Zr3Ir2CuAl3 (space group P-62m); r2SCAN; average Bader charge of Zr 1.65 e; average Bader charge of Ir -2.98 e; average Bader charge of Cu -2.57 e; average Bader charge of Al 1.19 e
Zn$_{3}$GaCr$_{8}$S$_{16}$ (space group R3m, rhombohedral); r2SCAN (remark: without LO-TO splitting); ω$_{max}$(Γ) 391 1/cm
Zr$_{3}$TaC$_{2}$N$_{2}$ (space group R$\bar{3}$m, rhombohedral); rev-vdW-DF2; formation enthalpy -1.49 eV per atom
Mn3TiO8 (space group R-3m); r2SCAN+U+rVV10; bulk/shear modulus ratio 1.48; longitudinal sound velocity v$_{L}$ 5.88 km s⁻¹; transverse sound velocity 3.51 km s⁻¹; mean acoustic wave velocity 3.88 km s⁻¹; Debye temp. 525 K; minimum lattice thermal conductivity κ$_{min}$ 1.5 W/m·K
rhodium diarsenide (space group P2$_{1}$/c, monoclinic); HSE06 with spin–orbit coupling; S$_{undoped}$(600 K) with DOS scattering 402 uV/K; S$_{undoped}$(900 K) with DOS scattering 301 uV/K
(100) ScPtAg surface (space group P4/nmm, tetragonal), 8.7 Å thick film; PET-MAD-S 1.6 (machine-learned potential); surface energy 1.65 J/m²
LaGaOSe$_{2}$ (space group Pca2$_{1}$, orthorhombic); r2SCAN; number of electrons in occupied 5d states per La atom 1.3; centroid of the occupied La 5d PDOS (E$_{VBM}$ = 0) -2.68 eV; number of electrons in occupied 4f states per La atom 0.2; centroid of the occupied La 4f PDOS (E$_{VBM}$ = 0) -1.88 eV; number of electrons in occupied 4s states per Ga atom 1.0; centroid of the occupied Ga 4s PDOS (E$_{VBM}$ = 0) -7.21 eV
Al$_{2}$SbP (space group I$\bar{4}$2d, tetragonal), free holes; r2SCAN with spin–orbit coupling; S (900 K, doping 1e+18 cm⁻³) 696 uV/K; S (900 K, doping 1e+19 cm⁻³) 499 uV/K; S (900 K, doping 1e+20 cm⁻³) 308 uV/K; S (900 K, doping 1e+21 cm⁻³) 142 uV/K